Simulation summary

DFT (r2SCAN) predicts that Cu3(P2O7)2 [P-1] has a hole mass mh at 3 degrees from [10−1] of 5.4 m₀ and a hole effective mass at 8° from the normal to the ac plane of 27 m₀.
DFT (r2SCAN) gives MnFe6Ga6 [Immm] an elastic shear modulus of 69.4 GPa, a modulus of elasticity in tension of 177 GPa, a Poisson's ratio ν of 0.28, a theoretical density of 7.53 g/cm³, a bulk modulus (K) of 132 GPa and a universal anisotropy index A^U of 0.80.
HSE06 with spin–orbit coupling predicts that electron carriers in Ba2LaSbO6 [No. 148] has a Seebeck coefficient at 900 K and a carrier concentration of 1e+18 cm⁻³ of -666 μV K⁻¹, a Seebeck coefficient at 900 K and a carrier concentration of 1e+19 cm⁻³ of -469 μV K⁻¹, a Seebeck coefficient at 900 K and a carrier concentration of 1e+20 cm⁻³ of -278 μV K⁻¹ and a Seebeck coefficient at 900 K and a carrier concentration of 1e+21 cm⁻³ of -117 μV K⁻¹.
r2SCAN with spin–orbit coupling predicts that ScCo4In [No. 216] has an orbital moment per Sc atom (M ∥ a) of -0.012 μB and an orbital moment per Co atom (M ∥ a) of 0.087 μB.
DFT (PBEsol) gives Pd4ZnAg2 [No. 71] a volume per atom of 14.9 Å3/atom.
rVV10 gives Ti5Te4 [No. 87] an electronic density of states near the Fermi level (within about 0.4 eV) of 0.918 states/eV per atom.
r2SCAN with spin–orbit coupling gives Sr2Ca2Bi2O [No. 139] (remark: The undoped crystal's own electrons and holes change the coefficient by 10 μV/K or more up to 10¹⁸ per cm³ at 900 K, and the second set's often at heavier doping and lower temperature too. Those values hang on the gap, and on giving electrons and holes the same relaxation time. r2SCAN usually makes a gap too narrow. HSE06 gives these bands a gap of 0.75 eV) an intrinsic conductivity normalised by the relaxation time τ at room temperature of 8.7e-06 ×10¹⁸ per Ω m s, an intrinsic conductivity normalised by the relaxation time τ at 600 K of 0.0088 ×10¹⁸ per Ω m s and an intrinsic conductivity normalised by the relaxation time τ at 900 K of 0.11 ×10¹⁸ per Ω m s.
DFT (r2SCAN) predicts that the (20-1) surface of Co5Ir [C2/m] (ending in Co2Ir over Co) has an electron work function of 5.10 eV.
DFT (r2SCAN) gives Th5Pb3Ge [No. 193] a volume per atom of 29.9 Å3/atom.
DFT (r2SCAN) predicts that LaMnFeC2 [No. 119] has a free-carrier plasma energy without interband screening of 3.67 eV, a minimum unscreened ħω_p over polarizations of 2.73 eV, a lowest plasmon frequency of 11.82 eV, a Q_LSP (−ε′/ε″) at 633 nm of 0.09, a fraction of incident sunlight absorbed by an opaque specimen of 47 % and a visible light transmittance of a 10 nm film of 30 %.
GLLB-SC predicts that AsOF [No. 33] (+3% uniaxial strain along [001]) has a computed direct gap Eg,dir of 6.699 eV.
DFT (r2SCAN) predicts that PbRh3O6 [No. 65] has a computed fundamental gap including spin–orbit effects of 0.00 eV.
DFT (r2SCAN) gives BaLaPt10 [Pmmm] a DOS at the Fermi level of 0.65 per eV per atom.
DFT (r2SCAN) predicts that Ba2MgAu6Si [No. 166] has a lightness (L*) of 78, an a* of 4, a CIELAB yellow-blue coordinate b* of -1 and a C* value in CIELAB color space of 4.
DFT (r2SCAN) gives CuAlTeSe [No. 24] an rms vibrational amplitude of Te in the a direction at 298 K of 0.100 angstrom, a b-axis RMS displacement of Te at 298 K of 0.095 angstrom, a square root of the c-axis mean-square displacement (MSD) of Te at 298 K of 0.098 angstrom, an rms vibrational amplitude of Se in the a direction at 298 K of 0.098 angstrom, a b-axis RMS displacement of Se at 298 K of 0.098 angstrom and a square root of the c-axis mean-square displacement (MSD) of Se at 298 K of 0.100 angstrom.
DFT (PBEsol) predicts that SrTiNiAs2 [No. 119] has a lowest Γ-point phonon frequency excluding acoustic modes (imaginary reported as negative) of 94.29 cm^-1.
r2SCAN+rVV10 gives Rb2LiHgBr5 [No. 36] a computed energy band gap of 2.42 eV.
DFT (r2SCAN) predicts that TaNiCu [No. 187] has a computed energy band gap of 0.00 eV.
DFT (r2SCAN) predicts that Sc4NiIr2 [No. 166] has an elastic shear modulus of 50.4 GPa, a modulus of elasticity in tension of 133 GPa, a Poisson's ratio ν of 0.32, a theoretical density of 8.08 g/cm³, a bulk modulus (K) of 126 GPa and a universal anisotropy index A^U of 0.44.
DFT (r2SCAN) gives V3Ir2Pt3 [No. 71] a worst-axis resistivity scaling figure of merit ρ0 × λ of 26.8 ×10⁻¹⁶ Ω m² and a spin polarization P of the electric current of -7 %.
PET-OMAD-S (machine-learned potential) predicts that lanthanum lutetium oxide [No. 156] (+1.5% uniaxial strain along [11-20], other dimensions held) (remark: doubtful: it relaxed to a cell whose proportions differ from the given one's by over 8%) has a strain energy per atom of 2.966 meV/atom and a stress along the uniaxial loading direction (positive for tension) of 4.779 GPa.
DFT (r2SCAN) gives TiCoRhZn [No. 216] a heat of formation of -0.54 eV per atom.
DFT (r2SCAN) gives HfO [P-62m] (-1% uniaxial strain along [11-20]) an electronic density of states near the Fermi level (within about 0.2 eV) of 0.016 states/eV per atom, a strain energy per atom of 1.296 meV/atom and a stress along the uniaxial loading direction (positive for tension) of -3.363 GPa.
r2SCAN+rVV10 gives hexagonal Mg(0001)/hexagonal PbI2(0001) [4H polytype] (remark: this method failed a lab check: work of separation) a work of separation per unit area of 0.200 J m-2.
DFT (r2SCAN) predicts that a (111)-oriented Au4SnSb3 surface [No. 221] (outermost layer SnSb3, subsurface 4 Au) has an electron work function of 4.40 eV.
r2SCAN+rVV10 gives C27H33N3O5 [No. 1] an E_hull of 150 meV/atom, an atomisation energy per atom of 4.83 eV per atom and a theoretical density of 1.41 g/cm³.
r2SCAN+rVV10 predicts that Cs2(SH)I [No. 11] has a heat of formation of -1.29 eV per atom.
hybrid DFT (HSE06) predicts that Sc3NiZn2 [No. 164] (at 9 GPa) has an electronic density of states near the Fermi level (within about 0.2 eV) of 0.450 states/eV per atom.
r2SCAN shifted to the HSE06 gap predicts that zinc selenite [No. 62] has a direct absorption onset at α = 1 μm⁻¹ of 5.52 eV, a computed absorption onset energy minus bandgap of 0.34 eV, a direct absorption onset at α = 10 μm⁻¹ of 5.82 eV, a direct contribution to the absorption coefficient at 589 nm of 0.00 per μm and an ideal PCE at 0.5 μm absorber thickness (direct transitions only) of 0.0 %.
hybrid DFT (HSE06) gives NpH2Br [R-3m] a computed smallest direct gap of 2.75 eV.
DFT (r2SCAN) predicts that Ca5Au [No. 62] has a Ca 3d partial density of states at the Fermi level per eV per Ca atom of 0.73 and an Au 5d partial density of states at the Fermi level per eV per Au atom of 0.031.
AM05 predicts that LaIr3 [No. 166] has a heat of formation of -0.46 eV per atom.